La5Si3 on Si(111), with segregated Ti; r2SCAN; interfacial energy per unit area (γ_int) -0.02 J m⁻²
orthorhombic CaTiO3 (010)/hexagonal ZnO (11-20) interface; r2SCAN+rVV10 with HSE06 band edges; ΔEv (CaTiO3 relative to ZnO) -0.39 eV; ΔEc (CaTiO3 relative to ZnO) 1.02 eV
hexagonal Y2Co3Ge [P6_3/mmc, hexagonal]; HSE12s; calculated bandgap energy 0.0 eV
tetragonal MgFeRh2 [P4/mmm, tetragonal]; r2SCAN; Mg-site Vzz 0.08 ×10²¹ V/m²; asymmetry parameter of the electric field gradient at Mg 0.00; absolute value of eQV_zz/h at the magnesium nucleus 0.382 MHz; highest Mg NQR frequency 0.115 MHz; Fe-site Vzz 0.82 ×10²¹ V/m²; asymmetry parameter of the electric field gradient at Fe 0.00
orthorhombic Ba2HgAsBi (100) [Cmc2_1, orthorhombic], t_film = 7.2 Å; PBEsol; CBM depth below vacuum 2.8 eV
K2CoV2O7 [P-421m]; r2SCAN+U; calculated density 2.92 g/cc; signed distance to the hull of all other phases (positive above) -29 meV/atom
orthorhombic Ba2In2O5 [Ima2, orthorhombic]; r2SCAN; static k value 14
cubic V6RhGe [Pm-3, cubic]; r2SCAN; single-crystal elastic constant C11 374 GPa; single-crystal elastic constant C12 132 GPa; single-crystal elastic constant C44 87.1 GPa
amorphous Si2N2O, Ga on Si's site, mean over sites; HSE06 (remark: this method failed its lab check in oxides; a learned potential made the glass; the carrier often lies away from the defect); (-/0) defect level above the top of the valence band 0.87 eV; (-/0) defect level below the bottom of the conduction band 3.81 eV; (2-/-) defect level above the top of the valence band 4.39 eV; (2-/-) defect level below the bottom of the conduction band 0.29 eV
tetragonal Eu4Sb2O [I4/mmm, tetragonal]; HSE06; calculated spin-resolved band gap (one channel) 1.42 eV
MgO, N_O–Sc_Mg; HSE06 (remark: N_O(+4) may not be converged); binding energy for p-type limit, EF = Ev (isolated defects minus complex) -1.38 eV
tetragonal Ti2Ni [I4/mcm, tetragonal]; r2SCAN; D(E) averaged from about 0.2 eV below to about 0.2 eV above EF 1.349 states/eV per atom; elastic constant C11 170.2 GPa; elastic constant C12 182.6 GPa; elastic constant C13 101.2 GPa; elastic constant C33 228.8 GPa; elastic constant C44 7.27 GPa
orthorhombic Mg6Cu2Al [Immm, orthorhombic]; r2SCAN; plasma energy ħω_p 4.61 eV; root mean square (RMS) electron velocity on the Fermi surface 7.06 ×10⁵ m/s; interconnect figure of merit ρλ 17.5 ×10⁻¹⁶ Ω m²; min. plasma freq. 4.59 eV; maximum plasma energy ħω_p 4.62 eV; resistivity × MFP along the best axis 16.6 ×10⁻¹⁶ Ω m²
orthorhombic CuPdGaO4 [Imma, orthorhombic]; HSE06; calculated minimum vertical gap between the valence and conduction bands 1.09 eV; calculated electronic band gap Eg with SOC included 0.73 eV; calculated smallest same-k valence-to-conduction gap with SOC 1.04 eV
monoclinic RuP4; PBEsol; ⟨d⟩ from the Ru site to its 6 NNs 2.371 Å
triclinic C4H8Br4STe [P-1, triclinic]; r2SCAN+rVV10; single-crystal elastic constant C11 23.0 GPa; single-crystal elastic constant C12 6.5 GPa; single-crystal elastic constant C13 5.4 GPa; single-crystal elastic constant C22 18.9 GPa; single-crystal elastic constant C23 7.2 GPa; single-crystal elastic constant C33 21.2 GPa
In3Ga3As4Sb2 [Pmm2], neutral Sb-on-Ga antisite (site 3 of 3), 24-atom cell, from the pure elements; N12 (remark: doubtful: it includes the strain energy of another functional's geometry); formation energy E_f 1.5 eV
olivine-type Mg2GeS4, Al_Mg, under growth conditions most conducive to the defect, on the 4a site at (0, 0, 0); r2SCAN with HSE06 band edges; E_f(q = +1, EF = E_VBM) -1.52 eV; E_f(q = -1, EF = E_VBM) 4.32 eV
orthorhombic Ca3Ag [Cmcm, orthorhombic]; r2SCAN (remark: metallic, and in good metals electrons carry most of the heat); Pugh ratio (K/G) 2.80; longitudinal wave speed cL 3.57 km/s; shear wave velocity 1.76 km/s; average sound velocity 1.97 km/s; ΘD 181 K; minimum lattice contribution to the thermal conductivity 0.37 W/(m·K)
tetragonal Ti2Mn2Ir2GaGe [P-4m2, tetragonal]; r2SCAN; real permittivity ε′ at 633 nm 11; imaginary relative permittivity (2nk) at 633 nm 19
tetragonal V2WRh9 [P4/mmm, tetragonal]; r2SCAN; lightness in the CIE L*a*b* color space 89; colour parameter a* -3; CIELAB b* (+ yellow, − blue) 0.00; colour coordinate C* (CIELAB) 3
Al5Si [Cmmm]; r2SCAN; bare Drude plasma energy 11.10 eV; minimum unscreened plasma energy over polarizations 10.81 eV; localized surface plasmon resonance quality factor −ε1/ε2 at 633 nm 1.2; solar absorptance αs (opaque) 10 %; daylight transmittance of a 10 nm film 6 %; hyperbolic bandwidth 0.00 eV
monoclinic In2Ga3P5 [C2, monoclinic], P_i^×, cell size N_atoms = 30; r2SCANh; calculated HOMO-LUMO gap 0.940 eV; total spin moment per cell 1 μB; max. atomic spin moment ms 0.218 μB
hexagonal Y2Ni12P7 (0001) [P-6, hexagonal], YNi6P4 termination above YNi6P3; r2SCAN; work function Φ 4.6 eV